[DFT (r2SCAN)] Ca2Rh4AlSi3 in P-4m2: EFG tensor eigenvalue V_zz for Ca = 1.05 ×10²¹ V/m², Ca quadrupolar asymmetry parameter η_Q = 0.20, Ca quadrupolar coupling magnitude = 1.03 MHz, highest nuclear quadrupole resonance frequency of calcium = 0.220 MHz, EFG tensor eigenvalue V_zz for Al = -0.62 ×10²¹ V/m², Al quadrupolar asymmetry parameter η_Q = 0.00
[DFT (r2SCAN)] Cu3Cr8SnS16 (10-11) surface in R3m, Cr-terminated, with 2 S (out of 3 S) and Cr beneath: E_vac − E_F = 4.35 eV